formula  space group  theory  result
Al₂LaGe₂  P3̄m1  r2SCAN+rVV10  unit cell volume (5 atoms) 111.3 Å³; volume per atom 22.25 Å³
Lu₂CN₂O₂  P3̄m1  PBEsol  cell volume 90.93 Å³; number of formula units Z 1
BiCaO₃  C2/m  r2SCAN  volume of the conventional unit cell 295.0 Å³; number of formula units Z 4
Pb₂ScSbO₆  P4/mmm  r2SCAN+rVV10  cell volume V (Z = 1) 132.5 Å³; volume per atom 13.25 Å³
Ti2AlC  R3m  PBEsol  conventional cell volume (hexagonal axes, 12 atoms) 163.4 Å³
ordered Sn₀.₅Ge₀.₅O₂  Cmmm  rigid-ion Morse (force field)  cell volume V 127.6 Å³; number of atoms in the cell 12
LiN₂  P6₃/mmc  r2SCAN  unit cell volume (Z = 2) 58.14 Å³
CdCu₂GeSeS₃  Cm  r2SCAN  unit cell volume (16 atoms) 328.8 Å³